Simulation summary

| formula | symmetry | case | functional | result |
|---|---|---|---|---|
| 2H-SiC | P63mc | started as wurtzite | PET-OMAD-S (machine-learned potential) | total energy with respect to the P63mc structure (form 1) 4.66 meV per atom |
| CaN2Ti | #129 | - | r²SCAN | electron band mass 0.35 m0 |